Simulation summary

At the r2SCAN+rVV10 level, tetragonal tantalum telluride TaTe4 in P4/mcc shows a cell volume (10 atoms) of 294.5 Å³. At the r2SCAN+SOC level, Ta6Cd3Ag in Amm2 shows a cell volume (Z = 2) of 372.8 Å³.